First-principles data

Calculations on cadmium antimonide (CdSb) (Pbca) with RPBE yield an aggregate shear modulus of 16.2 GPa, an isotropic Young's modulus of 41.8 GPa, a ν$_{iso}$ of 0.291, an elastic modulus C$_{11}$ of 47.4 GPa, an elastic modulus C$_{12}$ of 25.6 GPa and an elastic modulus C$_{13}$ of 21.1 GPa. With r²SCAN+rVV10, we obtain for Hf1 Te3 Ti1 (P2$_1$/m) an electric field gradient (EFG) V$_{zz}$ at hafnium nuclei of -11.7 ×10²¹ V/m², a Hf-site field-gradient asymmetry parameter of 0.14, a Hf quadrupolar coupling constant C$_Q$ (absolute value) of 951 MHz, a maximum hafnium nuclear quadrupole resonance (NQR) frequency of 203 MHz, an electric field gradient (EFG) V$_{zz}$ at titanium nuclei of -2.82 ×10²¹ V/m² and a Ti-site field-gradient asymmetry parameter of 0.46. With r²SCAN+rVV10 with HSE06 band edges, we obtain for the La vacancy ($\mathrm{V_{La}}$) in Bi3 La1 Te6 (P2$_1$/m) (at the chemical potential limit most favorable to the defect) (remark: further charges may be stable) a formation energy in the +1 charge state with the Fermi level at the valence band maximum of 1.82 eV, a formation energy in the -1 charge state with the Fermi level at the valence band maximum of 1.93 eV, a formation energy in the -2 charge state with the Fermi level at the valence band maximum of 2.43 eV and a formation energy in the -3 charge state with the Fermi level at the valence band maximum of 2.53 eV. With r²SCAN, we obtain for Zr3O3N2 (Cmc21) (at 300 K) a lattice thermal conductivity along the a axis within a single 100 nm grain of 7.1 W/m-K, a lattice thermal conductivity κ$_L$ of an individual 100 nm crystallite along the b axis of 4.6 W/m-K and a κ$_L$ along c in a single 100 nm grain of 6.1 W/m-K. With r²SCAN+rVV10, we obtain for RbSrAsS4 (P21/m) an energy above the convex hull of 0.0 meV per atom, a cohesive energy (E$_{coh}$) of 3.81 eV atom⁻¹ and a density of 3.21 g cm⁻³. Calculations on Bi2 Co1 O5 (C2/c) with r²SCAN+U yield an energy above the convex hull of 133 meV per atom, a density of 7.49 g cm⁻³ and a formation enthalpy with spin-orbit coupling of -1.021 eV atom⁻¹. With r²SCAN, we obtain for Ir1 N3 O6 (R-3) a ΔE$_f$ of -0.32 eV atom⁻¹. With r²SCAN+rVV10, we obtain for rhombohedral LiPb(01-12) grown on trigonal Cs$_2$PtC$_2$(11-20) (remark: this method failed a lab check: work of separation) an ideal work of separation (W$_{sep}$) of 0.643 J/m2.